With r2SCAN meta-GGA, we obtain for Hf4ZnC3Bi in P21/m a formation energy per atom of -0.8 eV atom⁻¹.
With r²SCAN+rVV10, we obtain for rock-salt tin antimonide in Fm-3m a formation energy per atom of 0.0 eV atom⁻¹.